Simulation summary

Formula, Symmetry, System, Theory, Remark, Result
BiCuW2O8, P-1, Mg on Cu's site, r²SCAN with HSE06 band edges, further charges may be stable, trap level Et − Ev (0/1+) 1.82 eV; trap depth Ec − Et (0/1+) 0.53 eV
chalcopyrite BCuS2, -, holmium atom occupying a copper lattice site, HSE06 hybrid DFT, further charges may be stable; 4f levels left out, trap level Et − Ev (0/2+) 1.73 eV; trap depth Ec − Et (0/2+) 1.04 eV